At the r2SCAN level, rhombohedral AlAu<sub>4</sub>Cu<sub>2</sub>Y (No. 166) shows an E_above_hull of 104 meV per atom, an E<sub>coh</sub> per atom of 4.05 eV per atom, a N(E<sub>F</sub>) of 0.36 per eV per atom, a γ<sub>band</sub> of 6.88 mJ/(mol K²), a mass density of 12.29 g cm⁻³ and a formation enthalpy with spin-orbit coupling of -0.418 eV per atom.
At the r2SCAN level, Ti3InO (Pm-3m) shows an E_above_hull of 52 meV per atom, an E<sub>coh</sub> per atom of 5.10 eV per atom, a N(E<sub>F</sub>) of 0.64 per eV per atom, a γ<sub>band</sub> of 7.50 mJ/(mol K²) and a mass density of 6.14 g cm⁻³.
At the PBEsol+DMFT level, the (001) surface plane of orthorhombic CuCo<sub>6</sub>Ti<sub>5</sub> (No. 71) (6.0 Å thick layer) shows a γ of 46.06 mJ/(mol K²).
At the r2SCAN level, hexagonal AlFe<sub>3</sub>Sc<sub>2</sub> (No. 194) shows an E_above_hull of 10 meV per atom, an E<sub>coh</sub> per atom of 4.53 eV per atom, a N(E<sub>F</sub>) of 0.67 per eV per atom, a γ<sub>band</sub> of 9.48 mJ/(mol K²) and a mass density of 5.15 g cm⁻³.
According to r2SCAN, orthorhombic AuSrBaGeSi<sub>2</sub> (No. 69) has an E_above_hull of 17 meV per atom, an E<sub>coh</sub> per atom of 4.09 eV per atom, a N(E<sub>F</sub>) of 0.17 per eV per atom, a γ<sub>band</sub> of 2.46 mJ/(mol K²), a mass density of 5.99 g cm⁻³ and a formation enthalpy with spin-orbit coupling of -0.693 eV per atom.
At the PBEsol+DMFT level, hexagonal Rh<sub>3</sub>W (No. 194) shows a γ of 7.928 mJ/(mol K²).
At the r2SCAN level, tetragonal Al<sub>2</sub>NbCu (No. 123) shows a lowest zone-centre optic mode frequency (negative when imaginary) of 146.7 cm⁻¹, an average linear thermal expansion coefficient at 300 K of 9.209 ×10⁻⁶ K⁻¹, a CTE perpendicular to c at 300 K of 9.473 ×10⁻⁶ K⁻¹, a linear thermal expansion coefficient parallel to the c axis at 300 K of 8.680 ×10⁻⁶ K⁻¹, a mean Gruneisen parameter ⟨γ⟩ (300 K) of 1.612 and a Cp (300 K) of 91.08 J/(mol K).
At the r2SCAN+rVV10 level, tetragonal PuPb<sub>4</sub>Te<sub>5</sub> (No. 139) shows an E_above_hull of 41 meV per atom, an E<sub>coh</sub> per atom of 3.53 eV per atom, a N(E<sub>F</sub>) of 0.25 per eV per atom, a γ<sub>band</sub> of 5.9 mJ/(mol K²), a mass density of 8.36 g cm⁻³ and a formation enthalpy with spin-orbit coupling of -0.579 eV per atom.
At the r2SCAN level, Ca3La2Ir2 (C2/m) shows an E_above_hull of 0.0 meV per atom, an E<sub>coh</sub> per atom of 4.54 eV per atom, a N(E<sub>F</sub>) of 0.40 per eV per atom, a γ<sub>band</sub> of 6.58 mJ/(mol K²), a mass density of 6.19 g cm⁻³ and a formation enthalpy with spin-orbit coupling of -0.468 eV per atom.
According to PBEsol+DMFT, orthorhombic MnFe (No. 51) has a γ of 8.314 mJ/(mol K²).
At the r2SCAN level, AgSbSeS (P4/mmm) shows an E_above_hull of 116 meV per atom, an E<sub>coh</sub> per atom of 2.86 eV per atom, a N(E<sub>F</sub>) of 0.23 per eV per atom, a γ<sub>band</sub> of 2.12 mJ/(mol K²), a mass density of 6.38 g cm⁻³ and a formation enthalpy with spin-orbit coupling of -0.133 eV per atom.
At the r2SCAN level, tetragonal Ir<sub>6</sub>MoHf (No. 123) shows an E_above_hull of 0.0 meV per atom, an E<sub>coh</sub> per atom of 7.46 eV per atom, a N(E<sub>F</sub>) of 0.33 per eV per atom, a γ<sub>band</sub> of 6.32 mJ/(mol K²), a mass density of 19.93 g cm⁻³ and a formation enthalpy with spin-orbit coupling of -0.610 eV per atom.
At the r2SCAN level, Sr4Zr4O11 (Pm) shows a constant-volume heat capacity (Cv, 50 K) of 80 J/(mol K), a constant-volume heat capacity (Cv, 100 K) of 200 J/(mol K), a constant-volume heat capacity (Cv, 200 K) of 334 J/(mol K), a constant-volume heat capacity (Cv, 298 K) of 395 J/(mol K), a constant-volume heat capacity (Cv, 600 K) of 450 J/(mol K) and a constant-volume heat capacity (Cv, 1000 K) of 466 J/(mol K).
According to PBEsol+DMFT, monoclinic Ni<sub>5</sub>Pd<sub>2</sub>Co<sub>2</sub> (No. 12) has a γ of 240.39 mJ/(mol K²).
At the r2SCAN level, NiAl with Sn on 1 of 10 Al sites shows a volume change relative to the constituent elements of -12.3 %, an enthalpy of formation from the elements of -0.597 eV/atom and an E(compound) − E(competing phases) of 0.039 eV/atom.
According to PBEsol+DMFT, the (0001) surface plane of trigonal Al<sub>2</sub>ZnNi<sub>2</sub> (No. 164) (4.9 Å thick layer) has a γ of 6.075 mJ/(mol K²).
According to r2SCAN, Ce2PbH2 (I4/mmm, No. 139) has an E_above_hull of 0.0 meV per atom, an E<sub>coh</sub> per atom of 3.82 eV per atom, a N(E<sub>F</sub>) of 0.23 per eV per atom, a γ<sub>band</sub> of 2.75 mJ/(mol K²), a mass density of 8.16 g cm⁻³ and a formation enthalpy with spin-orbit coupling of -0.748 eV per atom.
According to r2SCAN, tetragonal PtLaGe (No. 109) has a heat capacity C<sub>p</sub> at 300 K of 75.0 J/(mol K), a heat capacity per unit mass at 300 K of 0.184 kJ/(kg K) and a C<sub>el</sub> of 1.2 J/(mol K).
At the r2SCAN level, triclinic SnZnF<sub>4</sub> (No. 2) shows a constant-volume heat capacity (Cv, 50 K) of 34.8 J/(mol K), a constant-volume heat capacity (Cv, 100 K) of 76.8 J/(mol K), a constant-volume heat capacity (Cv, 200 K) of 118.8 J/(mol K), a constant-volume heat capacity (Cv, 298 K) of 133.8 J/(mol K), a constant-volume heat capacity (Cv, 600 K) of 145.2 J/(mol K) and a constant-volume heat capacity (Cv, 1000 K) of 148.2 J/(mol K).
At the r2SCAN level, orthorhombic Pt<sub>5</sub>RuTi<sub>2</sub> (No. 55) shows an E_above_hull of 0.0 meV per atom, an E<sub>coh</sub> per atom of 6.37 eV per atom, a N(E<sub>F</sub>) of 0.56 per eV per atom, a γ<sub>band</sub> of 10.56 mJ/(mol K²), a mass density of 16.43 g cm⁻³ and a formation enthalpy with spin-orbit coupling of -0.849 eV per atom.
At the r2SCAN level, tetragonal Au<sub>9</sub>AgMn<sub>2</sub> (No. 123) shows an E_above_hull of 26 meV per atom, an E<sub>coh</sub> per atom of 3.50 eV per atom, a N(E<sub>F</sub>) of 0.35 per eV per atom, a γ<sub>band</sub> of 10.0 mJ/(mol K²), a mass density of 16.03 g cm⁻³ and a formation enthalpy with spin-orbit coupling of -0.161 eV per atom.
According to r2SCAN, Ag3Ga2Al (Pmmn) has an E_above_hull of 48 meV per atom, an E<sub>coh</sub> per atom of 2.97 eV per atom, a N(E<sub>F</sub>) of 0.25 per eV per atom, a γ<sub>band</sub> of 3.54 mJ/(mol K²) and a mass density of 8.11 g cm⁻³.
At the r2SCAN level, orthorhombic Sn<sub>2</sub>Au<sub>8</sub>Mg (No. 71) shows an E_above_hull of 43 meV per atom, an E<sub>coh</sub> per atom of 3.39 eV per atom, a N(E<sub>F</sub>) of 0.28 per eV per atom, a γ<sub>band</sub> of 7.4 mJ/(mol K²), a mass density of 14.4 g cm⁻³ and a formation enthalpy with spin-orbit coupling of -0.157 eV per atom.
According to r2SCAN, tetragonal Pd<sub>6</sub>MnCa (No. 123) has an E_above_hull of 40 meV per atom, an E<sub>coh</sub> per atom of 4.17 eV per atom, a N(E<sub>F</sub>) of 0.77 per eV per atom, a γ<sub>band</sub> of 14.56 mJ/(mol K²) and a mass density of 9.51 g cm⁻³.
At the r2SCAN+rVV10 level, cubic BiCuCa (No. 216) shows an E_above_hull of 64 meV per atom, an E<sub>coh</sub> per atom of 3.53 eV per atom, a N(E<sub>F</sub>) of 0.03 per eV per atom, a γ<sub>band</sub> of 0.18 mJ/(mol K²), a mass density of 7.21 g cm⁻³ and a formation enthalpy with spin-orbit coupling of -0.533 eV per atom.
At the r2SCAN level, monoclinic Pt<sub>2</sub>Ir<sub>2</sub>Rh<sub>4</sub>W (No. 12) shows an E_above_hull of 15 meV per atom, an E<sub>coh</sub> per atom of 6.33 eV per atom, a N(E<sub>F</sub>) of 0.86 per eV per atom, a γ<sub>band</sub> of 18.18 mJ/(mol K²), a mass density of 17.58 g cm⁻³ and a formation enthalpy with spin-orbit coupling of -0.178 eV per atom.
At the PBEsol+DMFT level, L12-ordered Pt<sub>3</sub>Co shows a γ of 75.80 mJ/(mol K²).
According to r2SCAN, harmonic, at constant volume, Th3P4-type La<sub>3</sub>Se<sub>4</sub> has a C<sub>V</sub>(298 K) from r2SCAN harmonic phonons of 170.1 J/(mol K).
According to r2SCAN, rhombohedral MgTiF<sub>6</sub> (magnesium fluorotitanate) (No. 148) has a constant-volume heat capacity (Cv, 50 K) of 27.2 J/(mol K), a constant-volume heat capacity (Cv, 100 K) of 73.6 J/(mol K), a constant-volume heat capacity (Cv, 200 K) of 132.0 J/(mol K), a constant-volume heat capacity (Cv, 298 K) of 160.0 J/(mol K), a constant-volume heat capacity (Cv, 600 K) of 188.0 J/(mol K) and a constant-volume heat capacity (Cv, 1000 K) of 195.2 J/(mol K).
At the PBEsol+DMFT level, the (11-20) surface plane of hexagonal NiCo (No. 187) (6.1 Å thick layer) shows a γ of 58.60 mJ/(mol K²).
At the PBEsol+DMFT level, the (110) surface plane of tetragonal PdCoLaSb<sub>2</sub> (No. 129) (4.5 Å thick layer) shows a γ of 12.585 mJ/(mol K²).
According to PET-OMAD-S (machine-learned potential), hexagonal AlMg<sub>3</sub>B<sub>8</sub> (No. 191) has a lowest zone-centre optic mode frequency (negative when imaginary) of 108.2 cm⁻¹, an average linear thermal expansion coefficient at 300 K of 9.398 ×10⁻⁶ K⁻¹, a mean Gruneisen parameter ⟨γ⟩ (300 K) of 1.504, a Cp (300 K) of 193.9 J/(mol K) and an entropy (298.15 K) of 150.4 J/(mol K).